Simulation summary

Q: What does HSE06+D3(BJ) give for monoclinic C2F4S2 [P2_1/c] (remark: doubtful: it relaxed to a cell whose proportions differ from the given one's by over 8%)?
A: The unit cell volume (16 atoms) is 262.2 Å³ and the volume per atom is 16.39 Å³.

Q: What does MACE-MPA-0 (machine-learned potential) give for monoclinic InGa2BN4 [Pm]?
A: The unit-cell volume (8 atoms) is 87.89 Å³.

Q: What does r2SCAN give for tetragonal yttrium cobalt aluminum silicide Y2CoAl4Si2 [I4/mmm]?
A: The volume of the conventional unit cell is 322.0 Å³ and the number of atoms in the cell is 18.

Task: estimate the r2SCAN result for rhombohedral InGa6P4As3 [R3m].
Answer: volume of the unit cell (hexagonal axes) 926.9 Å³, number of atoms in the cell 42 and volume per atom 22.07 Å³

Q: What does rVV10 give for orthorhombic sodium magnesium fluoride NaMgF3 [Pnma]?
A: The unit cell volume is 229.0 Å³ and the number of atoms in the cell is 20.

Task: estimate the SevenNet-l3i5 (machine-learned potential) result for orthorhombic cadmium zinc oxide CdZnO2 [Pmc2_1].
Answer: unit cell volume 116.8 Å³ and number of formula units Z 2

Task: estimate the HSE06 result for Ba4RhAg3 [R-3m].
Answer: conventional cell volume (hexagonal axes, 24 atoms) 782.6 Å³

Task: estimate the r2SCAN result for cubic intermetallic Nb6AlAu [Pm-3].
Answer: volume of the conventional unit cell (8 atoms) 140.7 Å³

Task: estimate the PBE result for hexagonal intermetallic YCd2 [P6/mmm].
Answer: unit cell volume 73.67 Å³ and number of atoms in the cell 3

Task: estimate the PBEsol result for rhombohedral mercury tin sulfide HgSnS2 [R-3m].
Answer: volume of the conventional unit cell (hexagonal axes) 523.7 Å³ and number of atoms in the cell 24

Task: estimate the LDA result for orthorhombic ZrGe2SiO8 [Cmm2].
Answer: cell volume V 230.4 Å³ and number of atoms in the cell 24

Q: What does r2SCAN give for monoclinic In2SbGa6Al3P12 [C2]?
A: The volume of the conventional unit cell is 1045 Å³ and the number of formula units Z is 2.

Task: estimate the PBEsol result for TiMo2Cu [P4mm].
Answer: unit cell volume (Z = 1) 58.00 Å³

Task: estimate the r2SCAN+rVV10 result for Ti2V3P5 [P-6m2].
Answer: volume of the unit cell 1172 Å³ and number of atoms in the cell 80

Task: estimate the HSE06 result for tetragonal iron cobalt indium nitride FeCo2InN [P4/mmm] (remark: doubtful).
Answer: conventional cell volume (Z = 1) 57.61 Å³

Q: What does r2SCAN give for SrTiN2 [P4/nmm]?
A: The volume of the unit cell (Z = 2) is 116.0 Å³.